| compound | space group | theory | result |
|---|---|---|---|
| Sr<sub>2</sub>AgP | R-3m, rhombohedral | LAK | unit cell volume (hexagonal axes) 414.3 Å³; number of atoms in the cell 12; volume per atom 34.52 Å³ |
| Co<sub>3</sub>Ag<sub>3</sub>Sn<sub>2</sub> | Pmm2, orthorhombic | PET-OMat-S (machine-learned potential) | cell volume 130.6 Å³; number of formula units Z 1 |
| Rb<sub>2</sub>PbCd<sub>2</sub>Se<sub>4</sub> | C2/m, monoclinic | HSE06 hybrid DFT | unit cell volume 574.7 Å³; number of formula units Z 2 |
| L12 YPt3 | Pm-3m | vdW-DF-cx | volume of the conventional unit cell 67.60 Å³; number of formula units Z 1; volume per atom 16.90 Å³ |
| Mg<sub>6</sub>Ga<sub>2</sub>N | Fm-3m, cubic | HSE06 hybrid DFT | cell volume (36 atoms) 637.2 Å³; volume per atom 17.70 Å³ |
| In<sub>2</sub>GaAlP<sub>3</sub>Sb | Cm, monoclinic | MACE-MPA-0 (machine-learned potential) | volume of the conventional unit cell 410.4 Å³; number of formula units Z 2 |
| TiO2-II | Pbcn | r2SCAN meta-GGA | unit cell volume 123.2 Å³; number of atoms in the cell 12; volume per atom 10.26 Å³ |
| Rb2CuCoF6 | Cmmm | r²SCAN+U | cell volume 280.2 Å³; number of atoms in the cell 20; volume per atom 14.01 Å³ |
| MnPS3 | C2/m | LDA+U | unit cell volume 388.8 Å³; number of atoms in the cell 20 |
| V<sub>2</sub>MoAu | P4/mmm, tetragonal | vdW-DF-cx | volume of the unit cell 58.92 Å³; number of atoms in the cell 4; volume per atom 14.73 Å³ |
| CuAl | P-6m2, hexagonal | rVV10 | unit cell volume 27.54 Å³; number of atoms in the cell 2 |
| PtCu | P6<sub>3</sub>/mmc, hexagonal | SOGGA | volume of the unit cell (Z = 2) 53.09 Å³ |